When orthorhombic SrCaMg4Zn2Sn2 (No. 38) is calculated with DFT (LDA) (remark: doubtful: it includes the strain energy of another functional's geometry), the energy of formation is -0.34 eV/atom.

When the (10-1) facet of monoclinic Sc2Se3 (No. 15) (terminated by Sc2Se3 over Sc2Se3, from the bulk band edges) is calculated with DFT-r2SCAN, the surface electron affinity is 4.56 eV.

We ran DFT-r2SCAN on tetragonal YPd2Au4 (No. 139) and found that its energy of formation is -0.50 eV/atom.

We ran DFT-r2SCAN on triclinic PdPt4Sb (No. 2) and found that its calculated band gap with spin-orbit coupling is 0.00 eV.